Simulation summary

r²SCAN run on CaLa2Sn2 [P4/mbm] finished: electrons outside the atoms per formula unit = 0.29
r2SCAN+rVV10 shifted to the HSE06 gap run on C21H15NO8 [P1] finished: onset of direct absorption at 1 per μm = 3.71 eV, calculated onset above band gap = 0.11 eV, onset of direct absorption at 10 per μm = 3.74 eV, direct absorption at 589 nm = 0.00 per μm, efficiency of an ideal solar cell 0.5 μm thick by direct absorption = 0.5 %
HSE06, as a correction to r2SCAN+rVV10 run on gallium antimonate [P21/c, No. 14], (0 1 1) face finished: surface ionisation energy by HSE06 = 9.11 eV, surface electron affinity by HSE06 = 5.95 eV
r²SCAN run on Ho2Ni2Al [Immm] finished: interband ε2 (0.5 eV) = 68, interband ε2 (0.75 eV) = 47, interband ε2 (1 eV) = 35, interband ε2 (1.25 eV) = 30, interband ε2 (1.5 eV) = 22, interband ε2 (2 eV) = 18
r²SCAN run on GeB4O7 [Pmn21, No. 31], temperature: 600 K finished: cubic forces at classical thermal displacements percent of harmonic = 14, four phonon percent of heat carrying phonons scattering = 7, tunnelling percent of conductivity = 14
r²SCAN run on Ba3Nb6Si4O26 [P-62m, No. 189] finished: electron density of states mass = 3.3 m_e, effective density of conduction states at 300 K = 1.5e+20 per cm³, distance to the next conduction band = 0.23 eV, hole mass = 7.9 m_e, hole density of states mass = 15 m_e, effective density of valence states at 300 K = 1.4e+21 per cm³
r2SCAN+rVV10 run on bilayer Ta3IrSe8 finished: normal stiffness = 59.0 GPa/nm, shear stiffness = 19.1 GPa/nm, gap between the layers' outermost nuclei = 2.76 Å
HSE06 run on TiRh2Al5 [Cm] finished: volume = 14.8 Å³/atom